Calculations on YPdZn (P-62m) with linear response in r2SCAN yield an electron-phonon coupling λ in r2SCAN of 0.68.